Task: estimate the PET-OMAD-S (machine-learned potential) result for Ga6PSb5 (Cm).
Answer: volume of the unit cell (Z = 2) 646.1 Å³

Task: estimate the PBE result for Cu2PdH2 (I4/mmm).
Answer: unit cell volume (Z = 2) 90.62 Å³

Q: What does OFR2 give for MgPtSi (P4/nmm)?
A: The cell volume (6 atoms) is 101.3 Å³.

Task: estimate the TM result for CsMgInBr2Cl4 (C2).
Answer: volume of the conventional unit cell 595.4 Å³ and number of atoms in the cell 18

Task: estimate the PBE+U result for Rb3VO3 (P21/c).
Answer: unit cell volume 607.6 Å³, number of atoms in the cell 28 and volume per atom 21.70 Å³

Q: What does optB86b-vdW give for body-centered cubic lead?
A: The unit cell volume (2 atoms) is 61.51 Å³.

Q: What does LDA give for Ti6In2N (P4/mmm)?
A: The unit cell volume (Z = 1) is 137.0 Å³.

Task: estimate the MACE-MPA-0 (a learned potential that was trained on PBE), at its own relaxed structure and not DFT's result for α-zirconium monosilicide (Pnma).
Answer: volume of the conventional unit cell (8 atoms) 140.9 Å³